We ran r2SCAN meta-GGA on Ti2(PO4)2(SeO4) (Cc) and found that its energy above the ground-state hull is 0.0 meV/atom, its cohesive energy is 5.42 eV atom⁻¹ and its ρ is 3.03 g/cm3.
We ran r2SCAN meta-GGA on Zr3TaN2 (Cmcm) and found that its shortest Ta–N distance is 2.14 Å and its shortest Zr–N distance is 2.24 Å.
When MgGeZn2O4 (I-42m) is calculated with MACE-MPA-0 (machine-learned potential) (remark: without LO-TO splitting), the top zone-centre optical mode is 484 cm⁻¹.
We ran PBEsol+U on Cu incorporated on the Mg sublattice in CaMgTi2O6 (R3) (1 in 4) and found that its total spin moment m_s of the cell is 0.999 μB and its largest on-site spin moment is 0.563 μB.
When TaRuB (Pmma) is calculated with r2SCAN meta-GGA, the interband ε_2 at 0.5 eV is 42, the interband ε_2 at 0.75 eV is 27, the interband ε_2 at 1 eV is 21, the interband ε_2 at 1.25 eV is 19, the interband ε_2 at 1.5 eV is 24 and the interband ε_2 at 2 eV is 27.
When the (0 2 1) surface plane of Dy9S8F11 (C2/m) is calculated with r2SCAN+rVV10, the surface formation energy is 1.02 J m⁻².
When RuPt8 (P-31m) is calculated with r2SCAN meta-GGA, the volume per atom is 15.2 Å³/atom.
We ran r2SCAN+rVV10 on ordered Hg0.5Cd0.5Te (Cm) and found that its energy above the ground-state hull is 9 meV/atom, its cohesive energy is 2.10 eV atom⁻¹, its ρ is 6.80 g/cm3 and its formation enthalpy with spin-orbit coupling is -0.334 eV atom⁻¹.
We ran r2SCAN+rVV10 on Cu2Hg2SnO5 (P1) and found that its largest atomic magnetic moment is 0.59 μB, its unsigned degree of spin polarisation at E_F is 2 % and its energy of the lowest non-ferromagnetic order relative to the ferromagnetic state is -55 meV per magnetic atom.
We ran r2SCAN+rVV10 on C11H7Cl2NS (P2_1) and found that its elastic constant C46 is 0.4 GPa.
We ran r2SCAN meta-GGA on ordered Ga0.75Al0.25N (Pm) (at 600 K) and found that its phonon thermal conductivity is 56 W/m·K, its κ_lat without phonon-isotope scattering is 58 W/m·K, its lattice thermal conductivity at a grain size of 100 nm is 22 W/m·K, its lattice contribution to the thermal diffusivity is 17 mm²/s, its isochoric heat capacity Cv is 3.33 MJ/(m³ K) and its C_v-weighted anharmonic phonon linewidth as % of frequency is 0.73.
When a Si monovacancy in Cu2CdSiTe2S2 (Fmm2) is calculated with HSE06 hybrid DFT, the charge-state transition level (+2/+1) referenced to the VBM is 0.15 eV, the charge-state transition level (+2/+1) under the CBM is 1.02 eV, the charge-state transition level (+1/0) referenced to the VBM is 0.29 eV, the charge-state transition level (+1/0) under the CBM is 0.88 eV, the charge-state transition level (0/−2) referenced to the VBM is 0.48 eV and the charge-state transition level (0/−2) under the CBM is 0.69 eV.
We ran r2SCAN with HSE06 band edges on interstitial Si in zinc-blende GeSi (F-43m) (in the growth that favours it most) and found that its defect formation energy at the valence band maximum (q = +2) is 3.08 eV, its defect formation energy at the valence band maximum (q = +1) is 3.67 eV, its defect formation energy at the valence band maximum (q = 0) is 3.93 eV, its defect formation energy at the valence band maximum (q = -1) is 5.21 eV and its defect formation energy at the valence band maximum (q = -2) is 6.66 eV.
We ran r2SCAN meta-GGA on ordered Hf0.5Zr1.5Ge (Fmm2) and found that its calculated SOC-corrected band gap is 0.00 eV.
When the (211) surface of Mg3Ag (Pm-3m) is calculated with DFT (PBEsol), the surface formation energy is 0.82 J m⁻².
When Cd5TeS4 (P3m1) is calculated with r2SCAN+rVV10, the DOS at E_F with SOC is 0.003 per eV per atom.
We ran r2SCAN+rVV10 on Rb2MnGeTe4 (I-42m) and found that its magnetic moment is 0.00 Bohr magnetons per atom.
We ran r2SCAN+rVV10 on cubic YN(100)/cubic LaAlO3(100) and found that its work per unit area to separate the interface into two free surfaces is 1.33 J m⁻², its closest atomic contact across the interface is 1.98 Å and its interfacial dipole is -0.411 eV.
When silver(I) tellurate (C2/m) is calculated with r2SCAN meta-GGA, the elastic constant C11 is 164 GPa, the elastic constant C12 is 60.2 GPa, the elastic constant C13 is 115 GPa, the elastic constant C22 is 231 GPa, the elastic constant C23 is 61.4 GPa and the elastic constant C33 is 172 GPa.
We ran PET-OMat-S (machine-learned potential) on neutral antisite Sc on the Pt sublattice (site 3 of 3) in Sc2Pt4AlSi3 (P-4m2) (40-atom cell, from the pure elements) and found that its E_form is 3.53 eV.
We ran r2SCAN meta-GGA on Li2LaAtO6 (R-3) and found that its volume per atom is 13.3 Å³/atom.
We ran r2SCAN meta-GGA on Cs2Ce(PO4)2 (P-3m1) and found that its m_h* (ab plane) is 4.4 mₑ.
When NaLiMn2Br6 (R3) is calculated with r2SCAN+U+rVV10, the volume per atom is 25.4 Å³/atom.
We ran r2SCAN meta-GGA on Sr3In9Ge2 (Immm) and found that its In 5s electron count per atom (filled states) is 1.2, its normalized first moment of the occupied In 5s projected density of states about E_F is -5.52 eV, its In 5p electron count per atom (filled states) is 2.2, its normalized first moment of the occupied In 5p projected density of states about E_F is -3.01 eV, its Ge 4s electron count per atom (filled states) is 1.6 and its normalized first moment of the occupied Ge 4s projected density of states about E_F is -7.86 eV.